1. SnSb2Te4 in R-3m: r2SCAN+rVV10 E$_{exf}$ 19.8 meV/Å^2, exfoliation energy without dispersion correction 4.7 meV/Å^2
2. Mn2TaSe6 in C2/m: r2SCAN+rVV10 E$_{exf}$ 22.2 meV/Å^2
3. orthorhombic Li$_{2}$(N$_{2}$H$_{4}$)(BH$_{4}$)$_{2}$ in P2$_{1}$2$_{1}$2$_{1}$: r2SCAN+rVV10 E$_{exf}$ 18.2 meV/Å^2, exfoliation energy E$_{exf}$ 25 meV per atom, monolayer IP 6.72 eV, electron affinity of an isolated layer 0.56 eV, layer thickness d (between outermost atomic centres) 5.43 angstrom
4. NbS2 in P1, layer: kind 1 of 3: r2SCAN+rVV10 E$_{exf}$ 22.7 meV/Å^2, exfoliation energy E$_{exf}$ 74 meV per atom, exfoliation energy relative to a lower-energy bulk stacking 24.6 meV/Å^2, monolayer DOS at E$_{F}$ 0.64 per eV per atom, work function W of the 2D sheet 5.45 eV
5. rhombohedral Pu$_{2}$SeCl$_{2}$ in R-3m: r2SCAN+rVV10 E$_{exf}$ 15.1 meV/Å^2, exfoliation energy E$_{exf}$ 41 meV per atom, monolayer DOS at E$_{F}$ 0.62 per eV per atom, work function W of the 2D sheet 4.33 eV, layer thickness d (between outermost atomic centres) 6.95 angstrom
6. monoclinic TiGe$_{2}$F$_{8}$ in C2/m: r2SCAN+U+rVV10 E$_{exf}$ 14.3 meV/Å^2, exfoliation energy E$_{exf}$ 42 meV per atom, monolayer IP 7.37 eV, electron affinity of an isolated layer 4.21 eV
7. GdCl2 in P63/mmc: r2SCAN+rVV10 E$_{exf}$ 13.2 meV/Å^2, exfoliation energy without dispersion correction 1.91 meV/Å^2
8. rhombohedral AlSiTe in R-3m: r2SCAN+rVV10 E$_{exf}$ 15.3 meV/Å^2, exfoliation energy E$_{exf}$ 35 meV per atom, monolayer IP 5.12 eV